{"compound": "cubic Mg3Er", "space_group": "No. 225", "method": "r2SCAN meta-GGA", "volume of the conventional unit cell [Å³]": 388.5, "number of formula units Z": 4}
{"compound": "trigonal Sr3As2", "space_group": "No. 164", "method": "DFT (PBEsol)", "volume of the conventional unit cell (5 atoms) [Å³]": 157.8, "volume per atom [Å³]": 31.56}
{"compound": "trigonal RbAgAl2Br8", "space_group": "No. 147", "method": "r2SCAN+rVV10", "volume of the conventional unit cell [Å³]": 371.2, "number of formula units Z": 1}
{"compound": "ReO3-type CaHfF6", "method": "r2SCAN meta-GGA", "volume of the conventional unit cell [Å³]": 613.8, "number of atoms in the cell": 32, "volume per atom [Å³]": 19.18}
{"compound": "monoclinic MnRu2Ga3", "space_group": "No. 5", "method": "r2SCAN meta-GGA", "volume of the conventional unit cell (Z = 2) [Å³]": 168.2, "volume per atom [Å³]": 14.02}
{"compound": "orthorhombic MgCu2SiS2Te2", "space_group": "No. 42", "method": "PBEsol+D3(BJ)", "volume of the conventional unit cell [Å³]": 686.6, "number of atoms in the cell": 32}
{"compound": "cubic TaGaF6", "space_group": "No. 225", "method": "WC", "volume of the conventional unit cell [Å³]": 706.1, "number of formula units Z": 4}
{"compound": "rhombohedral Zr2FeIr3", "space_group": "No. 166", "method": "r2SCAN meta-GGA", "volume of the conventional unit cell (hexagonal axes, 18 atoms) [Å³]": 293.9, "volume per atom [Å³]": 16.33}